## Dy2CuB8O16 (P21/c, monoclinic)
r2SCAN meta-GGA results
vib. free energy (50 K): 113 meV/atom
vib. free energy (100 K): 112 meV/atom
vib. free energy (200 K): 106 meV/atom
vib. free energy (298 K): 95 meV/atom
vib. free energy (600 K): 33 meV/atom
vib. free energy (1000 K): -97 meV/atom

## Mn$_{3}$ZnF$_{8}$ (C222)
r2SCAN+U results
vib. free energy (50 K): 45 meV/atom
vib. free energy (100 K): 43 meV/atom
vib. free energy (200 K): 29 meV/atom
vib. free energy (298 K): 7 meV/atom
vib. free energy (600 K): -103 meV/atom
vib. free energy (1000 K): -307 meV/atom